Computed values

- C₂H₂N₂S₂ (#61): r2SCAN+D3(BJ)-ATM unit cell volume (Z = 8) 908.5 Å³, volume per atom 14.20 Å³
- Pd7AgCuSn3 (Imm2): r²SCAN unit cell volume (Z = 2) 385.5 Å³
- K₂PbGeCl₆ (#146): r2SCAN+rVV10 unit cell volume (hexagonal axes, Z = 3) 906.3 Å³
- CaAu₆Si₂ (#123): r²SCAN unit cell volume (Z = 1) 165.2 Å³, volume per atom 18.36 Å³
- Ni₄GeSi (#187): GGA-PBE unit cell volume 68.96 Å³, number of atoms in the cell 6, volume per atom 11.49 Å³
- Cd₁₂Ge₁₇B₈O₅₈ (#81): BEEF-vdW unit cell volume (95 atoms) 1107 Å³
- In₁₇N₁₂ (#115): r2SCAN+rVV10 unit cell volume 507.5 Å³, number of formula units Z 1
- cubic perovskite CaHfO₃ (#221): WC unit cell volume 67.32 Å³, number of formula units Z 1
- BeZn3Cd6S2Te8 (P1): MACE-MPA-0 (machine-learned potential) unit cell volume (Z = 1) 613.3 Å³, volume per atom 30.67 Å³
- Sc₄BiSb₃ (#65): mBEEF unit cell volume 411.4 Å³, number of formula units Z 2
- La₃Y₂Rh₂ (#12): r²SCAN unit cell volume 406.8 Å³, number of atoms in the cell 14, volume per atom 29.06 Å³
- NiSi₂ (#225): WC unit cell volume 158.3 Å³, number of formula units Z 4